| Formula | Space group | Functional | Magnetic moment per atom [μ_B/atom] |
|---|---|---|---|
| Mn2AsTe2 | R-3m | r2SCAN+rVV10 | 1.4 |
| In2Rh3O8 | C2/m | r2SCAN meta-GGA | 0.1 |
| Ba6PdN2 | C2/m | r2SCAN+rVV10 | 0.1 |
| La2CrIr3P4 | P-4m2 | r2SCAN meta-GGA | 0.0 |
| Ti5VMn6 | Immm | r2SCAN meta-GGA | 0.4 |
| WFe3Al2 | P4/mmm | r2SCAN meta-GGA | 0.0 |
| trinickel silicide (Ni3Si) | Pm-3m | r2SCAN meta-GGA | 0.0 |
| VSn3Se8 | P2/m | DFT-LDA | 0.1 |